Calculated properties

Formula  Symmetry  experiment  Theory  Remark  Result
tetragonal Nd1 Te2  P4/nmm  band gap = 0.48 eV  optB88-vdW  4f levels left out  calculated E_gap 0.00 eV
hexagonal In3 Mg3 Ni2 Pd1  P-62m  -  r²SCAN  -  average QTAIM charge of Mg 1.56 e; average QTAIM charge of Ni -0.84 e; average QTAIM charge of Pd -1.99 e; average QTAIM charge of In -0.33 e
Ca4Rh9Ga5  R-3m  -  r²SCAN  -  spectral extent of optical hyperbolicity 0.00 eV; ⟨ε2^inter⟩ (800–2500 nm) 47
In5Sn2Bi4  P2/m  -  r2SCAN+rVV10  -  Vzz at the Sn nucleus -8.79 ×10²¹ V/m²; ηQ(Sn) 0.14
cubic Al16 Pt7 Zr6  Fm-3m  -  r²SCAN  metallic, and in good metals electrons carry most of the heat  κel at 300 K from the Wiedemann–Franz relation 11 W/(m·K); ratio of bulk to shear moduli (K/G) 1.70; vl 5.85 km/s; shear wave velocity 3.36 km/s; vm 3.73 km/s; TD 438 K; κph,min 1.1 W/(m·K)
a-Ge0.19Si0.3Te0.14S0.37  -  -  r2SCAN+rVV10  a learned potential made the glass  mass density 3.200 g/cm³; elastic modulus (E) 27.283 GPa; average coordination number 2.970; mean bond length 2.342 angstrom; energy of formation -0.257 eV per atom
monoclinic Ag1 F9 K3 Mg2  C2/m  -  r²SCAN  -  Curie-Weiss temperature θCW -11 K
a-Si0.36Al0.32Ti0.25P0.07O1.875  -  -  r2SCAN+rVV10  a learned potential made the glass; this method failed its lab check; its conductivities tend to be low  thermal conductivity at 300 K from Allen-Feldman theory 0.973 W/(m·K); α(300 K) 0.471 mm²/s